Calculated properties

r2SCAN meta-GGA run on LaV3O9 (P21/m) finished: electron effective mass along the b axis = 1.2 m_0, electron effective mass in a direction tilted 24 degrees from the perpendicular to the ab plane = 13 m_0, conduction-band effective mass at 24° from the a axis = 22 m_0